First-principles data

1. Sr<sub>2</sub>AuGe<sub>3</sub> (space group Fmmm), neutral Sr vacancy defect (next to 4 Au and 8 Ge), 24-atom cell: r2SCAN+SOC density of states within about 0.4 eV of the Fermi energy 0.294 states/eV per atom